Task: estimate the r²SCAN+U result for Bi3V16O32 (#1).
Answer: unit cell volume 582.9 Å³ and number of formula units Z 1

Q: What does DFT (PBE) give for Cs2NaYCl6 (Fm-3m)?
A: The unit cell volume is 1292 Å³ and the number of formula units Z is 4.

Q: What does SevenNet-l3i5 (machine-learned potential) give for Ta2NbRu3 (#123)?
A: The unit cell volume is 96.90 Å³ and the number of atoms in the cell is 6.

Q: What does SevenNet-0 (machine-learned potential) give for ZrAuGa (#12)?
A: The unit cell volume is 223.2 Å³, the number of formula units Z is 4 and the volume per atom is 18.60 Å³.

Q: What does r²SCAN+rVV10 give for C5H10BrN3O (P-1)?
A: The unit cell volume (40 atoms) is 388.8 Å³ and the volume per atom is 9.720 Å³.

Q: What does DFT (PBE) give for Ce2Ti7N11 (C2/m)?
A: The unit cell volume is 432.4 Å³, the number of atoms in the cell is 40 and the volume per atom is 10.81 Å³.

Q: What does r²SCAN+rVV10 give for (H3O)Ge2H2Br (#156)?
A: The unit cell volume (Z = 1) is 133.1 Å³ and the volume per atom is 14.79 Å³.

Q: What does r²SCAN+rVV10 give for Li2ThSnBr8 (#2)?
A: The unit cell volume is 383.3 Å³ and the number of atoms in the cell is 12.

Task: estimate the r²SCAN+rVV10 result for Ge2Se5 (#15).
Answer: unit cell volume (Z = 4) 753.5 Å³

Task: estimate the PET-OMAD-S (machine-learned potential) result for HfZr2SnC4 (P3m1).
Answer: unit cell volume 127.7 Å³ and number of atoms in the cell 8

Task: estimate the r²SCAN+rVV10 result for YUPo4 (#44).
Answer: unit cell volume (12 atoms) 400.9 Å³ and volume per atom 33.41 Å³

Task: estimate the r2SCAN meta-GGA result for strontium metaborate (#66).
Answer: unit cell volume (28 atoms) 302.0 Å³

Q: What does GFN1-xTB (tight binding) give for GaAl2P3 (#44)?
A: The unit cell volume (Z = 2) is 261.0 Å³.

Q: What does DFT (PBEsol) give for pyrite palladium pernitride (#205)?
A: The unit cell volume (12 atoms) is 114.0 Å³.

Q: What does DFT-LDA give for MgCdSSe (#25)?
A: The unit cell volume (4 atoms) is 97.60 Å³.

Task: estimate the r²SCAN+rVV10 result for Ti6InBi (#200).
Answer: unit cell volume 145.1 Å³ and number of formula units Z 1